monoclinic VFeO4 (C2); r²SCAN+U; magnetic moment: 0.00 μB per formula unit
cubic Mn8C (Fm-3m); PBEsol+SOC (remark: doubtful; another spin order may be lower); total spin moment per formula unit: 0.69 μB